We ran CAM-B3LYP+SOC on monoclinic ordered Hg₀.₇₅Zn₀.₂₅S₀.₇₅Se₀.₂₅ (Pm, No. 6) and found that its volume of the unit cell is 201.3 Å³ and its number of atoms in the cell is 8.
We ran PET-OMat-S (machine-learned potential) on wurtzite CrSe and found that its unit cell volume (4 atoms) is 98.23 Å³ and its volume per atom is 24.56 Å³.
When monoclinic Ca₄Ti₃O₁₀ (P2₁/c, No. 14) is calculated with hybrid DFT (HSE06), the volume of the unit cell is 395.4 Å³ and the number of atoms in the cell is 34.
We ran PET-OMat-S (machine-learned potential) on trigonal RbGaAsH (P3m1, No. 156) and found that its unit-cell volume (Z = 1) is 95.34 Å³ and its volume per atom is 23.84 Å³.
When PbZrO2Se (P4/mmm) is calculated with DFT (PBE), the volume of the unit cell (Z = 1) is 96.63 Å³ and the volume per atom is 19.33 Å³.
When monoclinic IrBrF₂ (C2/m, No. 12) is calculated with r2SCAN+rVV10, the unit-cell volume (Z = 4) is 277.1 Å³.
We ran DFT (r2SCAN) on monoclinic GeIrS (P2₁/c, No. 14) and found that its unit cell volume is 200.3 Å³, its number of atoms in the cell is 12 and its volume per atom is 16.69 Å³.
We ran rev-vdW-DF2 on orthorhombic Ba₃ThSe₇ (Imm2, No. 44) and found that its conventional cell volume is 689.7 Å³, its number of atoms in the cell is 22 and its volume per atom is 31.35 Å³.
When orthorhombic MgSiN₂ is calculated with DFT (PBEsol), the unit cell volume (Z = 4) is 170.5 Å³ and the volume per atom is 10.66 Å³.
When orthorhombic YOsB₂ (Pnma, No. 62) is calculated with DFT (PBE), the volume of the conventional unit cell is 200.3 Å³ and the number of formula units Z is 4.
When chalcopyrite CuInSe2 (I-42d) is calculated with PET-OMat-S (machine-learned potential), the cell volume (16 atoms) is 405.7 Å³ and the volume per atom is 25.36 Å³.
We ran DFT (PBEsol) on triclinic MgHg₃SeTe₃ (P1, No. 1) (remark: doubtful: it relaxed to a cell whose proportions differ from the given one's by over 8%) and found that its cell volume is 262.8 Å³ and its number of formula units Z is 1.
We ran DFT (r2SCAN) on wurtzite CuBr and found that its cell volume V is 90.48 Å³ and its number of atoms in the cell is 4.
We ran GFN1-xTB (tight binding) on zinc-blende AlAs (F-43m) and found that its conventional cell volume (Z = 4) is 173.7 Å³.
When Mg2CdZnO4 (P4/mmm) is calculated with DFT (LDA), the unit-cell volume is 82.33 Å³ and the number of formula units Z is 1.
When monoclinic Ti₃AlGa (Cm, No. 8) is calculated with PET-OMat-S (machine-learned potential), the unit cell volume is 163.9 Å³ and the number of atoms in the cell is 10.